DFT results

Within r2SCAN+rVV10 shifted to the HSE06 gap, Rb2BiScTe4 (P2/m) is found to have a calculated E_onset − E_g of 0.04 eV, a direct-transition absorption onset at α = 10 × 10⁴ cm⁻¹ of 2.30 eV, a direct contribution to the absorption coefficient at 589 nm of 0.00 per μm and a photovoltaic efficiency limit of a 0.5 μm film from direct optical transitions of 18.9 %. Within r2SCAN meta-GGA, TaPd3Au (C2/m) is found to have a Ta 5d PDOS per atom integrated over occupied states of 3.8, a Ta 5d-band center vs. E_F (occupied states) of -3.23 eV, a Pd 4d PDOS per atom integrated over occupied states of 9.2, a Pd 4d-band center vs. E_F (occupied states) of -3.30 eV, an Au 5d PDOS per atom integrated over occupied states of 9.6 and an Au 5d-band center vs. E_F (occupied states) of -4.91 eV. Ti2VO2(PO4)2 (P21/c) was studied in r2SCAN+U, where its 44 component of the elastic stiffness tensor in Voigt notation equals 69.7 GPa, its 55 component of the elastic stiffness tensor in Voigt notation equals 54.3 GPa, its 66 component of the elastic stiffness tensor in Voigt notation equals 84.2 GPa, its 15 component of the elastic stiffness tensor in Voigt notation equals 32.7 GPa, its 25 component of the elastic stiffness tensor in Voigt notation equals 14.0 GPa and its 35 component of the elastic stiffness tensor in Voigt notation equals 19.0 GPa. Within HSE06 hybrid DFT, Cd2HgZn2S5 (R3m) is found to have a V/N of 23.3 A^3/atom.